Simulation summary

ThUTc$_4$ [F$\bar{4}$3m, no. 216] by r2SCAN meta-GGA -> unit cell volume (Z = 4) 445.4 Å³
krypton [Fm$\bar{3}$m, no. 225] by MACE-MPA-0+D3(BJ) (machine-learned potential) -> unit cell volume (4 atoms) 195.9 Å³
sodium peroxide [P$\bar{6}$2m, no. 189] by r2SCAN meta-GGA -> unit cell volume 147.1 Å³, number of atoms in the cell 12
Sr2NbN3 [C2/c] by r2SCAN meta-GGA -> unit cell volume 851.3 Å³, number of atoms in the cell 48, volume per atom 17.74 Å³
Mg$_4$Sn$_3$GeAs$_8$ [P1, no. 1] by DFT (PBEsol) -> unit cell volume 428.8 Å³, number of formula units Z 1
InAlN$_2$ [Pmc2$_1$, no. 26] by TPSS -> unit cell volume 103.9 Å³, number of formula units Z 2
La$_4$Ag$_5$Au [Amm2, no. 38] by optPBE-vdW -> unit cell volume (20 atoms) 533.6 Å³, volume per atom 26.68 Å³
Pb4STe3 [P4/mmm] by optPBE-vdW -> unit cell volume 272.0 Å³, number of formula units Z 1
Na$_3$SbO$_3$ [I$\bar{4}$3m, no. 217] by DFT (PBEsol) -> unit cell volume (Z = 8) 851.1 Å³
SrPb$_2$WO$_6$ [R3, no. 146] by r2SCAN+rVV10 -> unit cell volume (hexagonal axes) 450.9 Å³, number of atoms in the cell 30, volume per atom 15.03 Å³
chalcopyrite beryllium silicon nitride [I$\bar{4}$2d, no. 122] by GAM -> unit cell volume (Z = 4) 136.8 Å³
Sr$_2$Cu$_3$Al [Cm, no. 8] by HSE06 hybrid DFT (remark: doubtful: this method may have relaxed the cell to another structure than the given one) -> unit cell volume (Z = 2) 281.8 Å³